First-principles data

1. BaIrF6 in R-3: r²SCAN and HSE06 strongest infrared line 541 cm-1, strongest infrared line's intensity 887 km/mol, total infrared intensity 1772 km/mol, highest polar longitudinal frequency 615 cm-1
2. Sr2EuCu2RuO8 in P4/mmm: r²SCAN+U electrons per atom (filled shells, Eu 5d) 1.2, band centre from the valence band top (filled shells, Eu 5d) -3.39 eV, electrons per atom (filled shells, Eu 4f) 6.3, band centre from the valence band top (filled shells, Eu 4f) -1.11 eV, electrons per atom (filled shells, Cu 3d) 9.2, band centre from the valence band top (filled shells, Cu 3d) -3.75 eV
3. Sr2NdTaO6 in P21/c, oxygen vacancy, site 4e at 0.18 0.04 0.27, in the growth that favours it most: r²SCAN with HSE06 band edges (remark: further charges may be stable) formation energy with Fermi level in mid gap -0.87 eV
4. La8Nb7O22 in Ccc2, (010) facet, NbO2 termination above La2O2: r²SCAN work function 2.15 eV
5. Ba4Nb2O9 in P63/m: r²SCAN volume 17.7 Å³ per atom
6. KNOF2 in Pnma, conduction electrons: HSE06 + spin-orbit coupling (remark: The electrons are so heavy that they may hop rather than move in bands, which the calculation assumes) Seebeck coefficient at 300 K (doping 1e+18 per cm³) -745 μV/K, Seebeck coefficient at 300 K (doping 1e+19 per cm³) -547 μV/K, Seebeck coefficient at 300 K (doping 1e+20 per cm³) -350 μV/K, Seebeck coefficient at 300 K (doping 1e+21 per cm³) -164 μV/K
7. C3H7O8Yb in P-1: r²SCAN+rVV10 electrons per atom (filled shells, C 2p) 1.9, band centre from the valence band top (filled shells, C 2p) -5.78 eV, electrons per atom (filled shells, O 2p) 4.8, band centre from the valence band top (filled shells, O 2p) -3.14 eV
8. BaAg2GeSeS3 in P1: r²SCAN and r²SCAN+rVV10 largest Pockels coefficient 5.13 pm/V, largest n3r 78.2 pm/V, largest n3r over the permittivity along the field 6.51 pm/V
9. Y2Ag2Se3S in Cm: r²SCAN shear modulus 29.1 GPa, Young's modulus 75.5 GPa, Poisson ratio 0.30, density 5.75 g/cm³, hydrostatic bulk modulus 61.6 GPa, universal anisotropy index 0.27
10. Sr2LaSi in P21/c: r²SCAN density 3.48 g/cm³, energy above competing phases 21 meV/atom, cohesive energy 3.45 eV/atom, states at Fermi level 0.47 per eV per atom
11. TaCo4Zn in F-43m: r²SCAN states at Fermi level with spin-orbit coupling 1.06 per eV per atom, cohesive energy with spin-orbit coupling 4.62 eV/atom
12. LaCuZn in P-6m2: r²SCAN width of hyperbolic range 0.00 eV, mean interband ε2 from 800 to 2500 nm 47
13. CsCaAs in P4/nmm: GGA-PBEsol volume 35.8 Å³ per atom
14. C7H8N2 in I-4: r²SCAN + spin-orbit coupling valence spin splitting 0.00 meV, conduction spin splitting 0.00 meV
15. Zn6As5 in R-3c: r²SCAN interband ε2 (0.5 eV) 18, interband ε2 (0.75 eV) 9.5, interband ε2 (1 eV) 5.9, interband ε2 (1.25 eV) 4.4, interband ε2 (1.5 eV) 3.5, interband ε2 (2 eV) 4.3
16. SrCr4Se8 in R-3m: r²SCAN+rVV10 rms displacement at 298 K (Sr, c) 0.101 Å, rms displacement at 298 K (Sr, perpendicular to c) 0.140 Å, rms displacement at 298 K (Cr, c) 0.122 Å, rms displacement at 298 K (Cr, perpendicular to c) 0.100 Å, rms displacement at 298 K (Se, c) 0.119 Å, rms displacement at 298 K (Se, perpendicular to c) 0.101 Å
17. YN(100) (Fm-3m) deposited on Ba2HfS4(001) (I4/mmm): r²SCAN+rVV10 with HSE06 band edges valence offset (film less substrate) 1.02 eV, conduction offset (film less substrate) 0.46 eV
18. NaAc(SO4)2 in P-1: r²SCAN electron density of states mass 0.48 m_e, effective density of conduction states at 300 K 8.4e+18 per cm³, distance to the next conduction band 0.66 eV, hole mass 6.4 m_e, hole density of states mass 8.4 m_e, effective density of valence states at 300 K 6.1e+20 per cm³
19. HfMnCo2 in P4/mmm: r²SCAN theoretical band gap 0.00 eV
20. Sc3ReO in Cmcm: r²SCAN (remark: the magnetic order is undecided) largest atomic moment 0.04 μB, magnetisation 0.03 T, size of the spin polarisation at Fermi level 24 %
21. IrRhPt10 in C2/m: GGA-PBEsol density of states within about 0.4 eV of the Fermi level 1.486 states/eV per atom, shear modulus (Hill average) 89.46 GPa, Young's modulus (Hill average) 243.8 GPa, highest zone-centre vibration of the computed cell 210.8 cm⁻¹, energy of mixing from RhPt5 and IrPt5 in the Cmmm structure -1.786 meV/atom, Poisson's ratio (Hill average) 0.363
22. Ti3B4(001) (Immm)/Ca2Ge(100) (Pnma): r²SCAN+rVV10 shortest distance across 2.29 Å, interface dipole 1.98 eV
23. ZrWRe in Imma: r²SCAN shear modulus 80 GPa, Young's modulus 217 GPa
24. Sr11Au4In9 in Cmmm: r²SCAN electrons per atom (filled shells, Au 5d) 9.8, band centre from the Fermi level (filled shells, Au 5d) -4.65 eV, electrons per atom (filled shells, In 5s) 1.5, band centre from the Fermi level (filled shells, In 5s) -5.10 eV, electrons per atom (filled shells, In 5p) 2.8, band centre from the Fermi level (filled shells, In 5p) -1.36 eV